First-principles data

Compound & Symmetry & Theory & Result \\
\hline
Pd8Ga2Se & C2/m & r²SCAN & unscreened plasma energy of free electrons 3.71 eV; least unscreened plasma energy over polarisations 3.03 eV; plasmonic quality −ε1/ε2 at 633 nm 0.07; sunlight absorbed by an opaque piece 42 %; daylight through a 10 nm film 26 %; width of hyperbolic range 0.00 eV \\
Ca2Pd12P7 & P-3 & r²SCAN & unscreened plasma energy of free electrons 2.58 eV; least unscreened plasma energy over polarisations 2.32 eV; lowest plasmon 16.62 eV; plasmonic quality −ε1/ε2 at 633 nm 0.23; sunlight absorbed by an opaque piece 44 %; daylight through a 10 nm film 33 % \\
AgCuSc2Sn2 & #156 & r²SCAN & unscreened plasma energy of free electrons 1.88 eV; least unscreened plasma energy over polarisations 1.33 eV; lowest plasmon 13.24 eV; sunlight absorbed by an opaque piece 49 %; daylight through a 10 nm film 22 %; width of hyperbolic range 0.00 eV \\
Hf2PdTi & #123 & r²SCAN & unscreened plasma energy of free electrons 3.18 eV; lowest plasmon 12.69 eV; plasmonic quality −ε1/ε2 at 633 nm 0.48; sunlight absorbed by an opaque piece 41 %; daylight through a 10 nm film 28 %; width of hyperbolic range 0.00 eV \\
Ni3Zn2Al2 & R-3m & r²SCAN & unscreened plasma energy of free electrons 5.85 eV; least unscreened plasma energy over polarisations 5.27 eV; lowest plasmon 16.51 eV; plasmonic quality −ε1/ε2 at 633 nm 0.87; sunlight absorbed by an opaque piece 35 %; daylight through a 10 nm film 37 % \\
B2Hf3Ir5 & #127 & r²SCAN & unscreened plasma energy of free electrons 4.91 eV; least unscreened plasma energy over polarisations 0.90 eV; lowest plasmon 21.44 eV; sunlight absorbed by an opaque piece 44 %; daylight through a 10 nm film 21 %; width of hyperbolic range 1.56 eV \\
PPd3Sr & #8 & r²SCAN & unscreened plasma energy of free electrons 2.96 eV; least unscreened plasma energy over polarisations 2.54 eV; lowest plasmon 11.34 eV; sunlight absorbed by an opaque piece 50 %; daylight through a 10 nm film 29 %; width of hyperbolic range 0.00 eV \\
Ga4NiRhSr2 & #38 & r²SCAN & unscreened plasma energy of free electrons 4.11 eV; least unscreened plasma energy over polarisations 3.15 eV; lowest plasmon 12.81 eV; plasmonic quality −ε1/ε2 at 633 nm 0.63; sunlight absorbed by an opaque piece 40 %; daylight through a 10 nm film 45 % \\
MgPdPt14 & P4/mmm & r²SCAN & unscreened plasma energy of free electrons 5.65 eV; least unscreened plasma energy over polarisations 5.37 eV; plasmonic quality −ε1/ε2 at 633 nm 1.1; sunlight absorbed by an opaque piece 21 %; daylight through a 10 nm film 20 %; width of hyperbolic range 0.00 eV \\
Mg4PtZn3 & #123 & r²SCAN & unscreened plasma energy of free electrons 7.37 eV; least unscreened plasma energy over polarisations 6.82 eV; lowest plasmon 12.56 eV; plasmonic quality −ε1/ε2 at 633 nm 1.8; sunlight absorbed by an opaque piece 15 %; daylight through a 10 nm film 22 % \\
Al6CaCu6 & #71 & r²SCAN & unscreened plasma energy of free electrons 5.16 eV; least unscreened plasma energy over polarisations 4.72 eV; lowest plasmon 15.42 eV; plasmonic quality −ε1/ε2 at 633 nm 0.23; sunlight absorbed by an opaque piece 33 %; daylight through a 10 nm film 21 % \\
Au2IrZn3Zr3 & #189 & r²SCAN & unscreened plasma energy of free electrons 3.11 eV; least unscreened plasma energy over polarisations 2.34 eV; lowest plasmon 13.91 eV; sunlight absorbed by an opaque piece 46 %; daylight through a 10 nm film 21 %; width of hyperbolic range 0.00 eV \\
AlSi2Sr & #164 & r²SCAN & unscreened plasma energy of free electrons 2.35 eV; least unscreened plasma energy over polarisations 1.67 eV; lowest plasmon 13.75 eV; sunlight absorbed by an opaque piece 60 %; daylight through a 10 nm film 32 %; width of hyperbolic range 0.10 eV \\
Pb2Pd3Te2 & #59 & r²SCAN & unscreened plasma energy of free electrons 3.07 eV; least unscreened plasma energy over polarisations 2.56 eV; lowest plasmon 11.37 eV; sunlight absorbed by an opaque piece 49 %; daylight through a 10 nm film 26 %; width of hyperbolic range 0.00 eV \\
Ga2Ir7Sr3 & #166 & r²SCAN & unscreened plasma energy of free electrons 2.26 eV; least unscreened plasma energy over polarisations 1.54 eV; lowest plasmon 13.02 eV; plasmonic quality −ε1/ε2 at 633 nm 0.58; sunlight absorbed by an opaque piece 35 %; daylight through a 10 nm film 20 % \\
Al3FeSc2 & #166 & r²SCAN & unscreened plasma energy of free electrons 4.23 eV; least unscreened plasma energy over polarisations 4.03 eV; lowest plasmon 15.64 eV; sunlight absorbed by an opaque piece 44 %; daylight through a 10 nm film 26 %; width of hyperbolic range 0.00 eV \\
Y2ScRu & Imm2 & r²SCAN & unscreened plasma energy of free electrons 3.28 eV; least unscreened plasma energy over polarisations 2.65 eV; lowest plasmon 11.64 eV; sunlight absorbed by an opaque piece 45 %; daylight through a 10 nm film 27 %; width of hyperbolic range 0.00 eV \\
Cu2In2NiPdTi2 & #115 & r²SCAN & unscreened plasma energy of free electrons 3.12 eV; least unscreened plasma energy over polarisations 3.05 eV; lowest plasmon 13.50 eV; sunlight absorbed by an opaque piece 49 %; daylight through a 10 nm film 30 %; width of hyperbolic range 0.00 eV \\
AuNb5Rh6 & #71 & r²SCAN & unscreened plasma energy of free electrons 3.31 eV; least unscreened plasma energy over polarisations 2.74 eV; lowest plasmon 12.15 eV; plasmonic quality −ε1/ε2 at 633 nm 0.04; sunlight absorbed by an opaque piece 34 %; daylight through a 10 nm film 13 % \\
Ta2PtTe6 & C2/m & r2SCAN+rVV10 & unscreened plasma energy of free electrons 1.95 eV; least unscreened plasma energy over polarisations 0.55 eV; lowest plasmon 18.22 eV; sunlight absorbed by an opaque piece 59 %; daylight through a 10 nm film 35 %; width of hyperbolic range 0.11 eV \\
Fe2In3Zr3 & #189 & r²SCAN & unscreened plasma energy of free electrons 3.04 eV; least unscreened plasma energy over polarisations 2.21 eV; lowest plasmon 14.45 eV; sunlight absorbed by an opaque piece 44 %; daylight through a 10 nm film 23 %; width of hyperbolic range 0.00 eV \\
CLaPRu2 & #63 & r²SCAN & unscreened plasma energy of free electrons 3.13 eV; least unscreened plasma energy over polarisations 2.20 eV; lowest plasmon 16.11 eV; sunlight absorbed by an opaque piece 47 %; daylight through a 10 nm film 24 %; width of hyperbolic range 0.00 eV \\
Fe2Ge2Y & #139 & r²SCAN & unscreened plasma energy of free electrons 3.89 eV; least unscreened plasma energy over polarisations 3.69 eV; lowest plasmon 16.38 eV; plasmonic quality −ε1/ε2 at 633 nm 0.06; sunlight absorbed by an opaque piece 48 %; daylight through a 10 nm film 33 % \\
Ag4Al3La2Zn & #115 & r²SCAN & unscreened plasma energy of free electrons 4.17 eV; least unscreened plasma energy over polarisations 3.55 eV; lowest plasmon 11.55 eV; plasmonic quality −ε1/ε2 at 633 nm 0.33; sunlight absorbed by an opaque piece 35 %; daylight through a 10 nm film 33 % \\
LaCu6 & P21/c & r²SCAN & unscreened plasma energy of free electrons 3.12 eV; least unscreened plasma energy over polarisations 2.70 eV; lowest plasmon 11.79 eV; plasmonic quality −ε1/ε2 at 633 nm 0.45; sunlight absorbed by an opaque piece 34 %; daylight through a 10 nm film 28 % \\
HgNaPd & #74 & r²SCAN & unscreened plasma energy of free electrons 5.11 eV; least unscreened plasma energy over polarisations 4.65 eV; lowest plasmon 7.02 eV; plasmonic quality −ε1/ε2 at 633 nm 0.63; sunlight absorbed by an opaque piece 36 %; daylight through a 10 nm film 35 % \\
SrZn4 & #63 & r²SCAN & unscreened plasma energy of free electrons 5.18 eV; least unscreened plasma energy over polarisations 4.77 eV; lowest plasmon 10.83 eV; plasmonic quality −ε1/ε2 at 633 nm 0.88; sunlight absorbed by an opaque piece 27 %; daylight through a 10 nm film 26 % \\
Ag2Au2Mg7 & #44 & r²SCAN & unscreened plasma energy of free electrons 5.86 eV; least unscreened plasma energy over polarisations 5.25 eV; lowest plasmon 9.27 eV; plasmonic quality −ε1/ε2 at 633 nm 0.89; sunlight absorbed by an opaque piece 22 %; daylight through a 10 nm film 24 % \\
ordered Ta1.5Nb0.5GaB & #156 & r²SCAN & unscreened plasma energy of free electrons 3.74 eV; lowest plasmon 20.32 eV; sunlight absorbed by an opaque piece 49 %; daylight through a 10 nm film 26 %; width of hyperbolic range 0.00 eV; mean interband ε2 from 800 to 2500 nm 26 \\
Ag7Pt3 & #38 & r²SCAN & unscreened plasma energy of free electrons 5.03 eV; least unscreened plasma energy over polarisations 4.63 eV; plasmonic quality −ε1/ε2 at 633 nm 0.46; sunlight absorbed by an opaque piece 33 %; daylight through a 10 nm film 27 %; width of hyperbolic range 0.00 eV \\
AlIrSr2 & #160 & r2SCAN+rVV10 & unscreened plasma energy of free electrons 3.39 eV; least unscreened plasma energy over polarisations 2.86 eV; lowest plasmon 6.00 eV; sunlight absorbed by an opaque piece 45 %; daylight through a 10 nm film 36 %; width of hyperbolic range 0.00 eV \\
AlPtZr2 & #38 & r²SCAN & unscreened plasma energy of free electrons 3.68 eV; least unscreened plasma energy over polarisations 2.97 eV; lowest plasmon 14.82 eV; plasmonic quality −ε1/ε2 at 633 nm 0.19; sunlight absorbed by an opaque piece 43 %; daylight through a 10 nm film 28 % \\